[DFT (LDA)] NaMnAsO4 [I-4] (remark: another spin order may be lower): magnetic moment = 5.00 μB per formula unit
[r²SCAN+rVV10] tetragonal PbPt₂ [I4/mmm]: net magnetic moment = 0.00 μB/formula unit
[DFT-PBEsol] tetragonal VNbO₄ [I4₁md]: total magnetic moment = 2.00 μB/formula unit
[DFT-HSE06] TlFeCl3F [Pm]: total spin moment = 0.00 μB per formula unit
[PBE+U] monoclinic Cr₄Y₂Ca₆O₁₅ [C2]: total spin moment per formula unit = 0.00 μB
[DFT-r2SCAN] rhombohedral Hg₂Co₇La [R3m]: total magnetic moment per formula unit = 12.33 Bohr magnetons
[DFT-r2SCAN] tetragonal SrCs₃H₅ [P4/mmm]: net moment = 0.00 μB/formula unit
[DFT-PBEsol] tetragonal NiCo₄RuAl₄ [P4/mmm] (remark: doubtful; another spin order may be lower): net moment per formula unit = 2.24 μB
[r²SCAN+rVV10] orthorhombic PaGdTe₄ [Imm2]: total magnetic moment = 8.23 μB/formula unit
[r²SCAN+rVV10] orthorhombic ZnSrO₂ [Pnma]: total magnetic moment = 0.00 μB/formula unit
[r²SCAN+rVV10] orthorhombic CeCsSiSe₄ [P2₁2₁2₁] (remark: the magnetic order is undecided): magnetic moment = 1.00 μB per formula unit
[DFT-r2SCAN] rhombohedral Co₁₅Mn₂Ce₂ [R3̄m]: net magnetic moment = 29.15 μB/formula unit
[DFT-HSE06] tetragonal Ga₂MgSiP₄ [I4̄2m]: total spin moment = 0.00 μB/formula unit
[r²SCAN+U] triclinic In₂MnF₆ [P1̄]: magnetic moment = 0.00 μB/formula unit
[DFT-r2SCAN] Cu2ZnSnS4 [Pmn21]: total spin moment = 0.00 μB per formula unit
[DFT (LDA)] rhombohedral HgIr₄Mn₂Ge [R3̄m] (remark: another spin order may be lower): magnetic moment per formula unit = 8.08 μB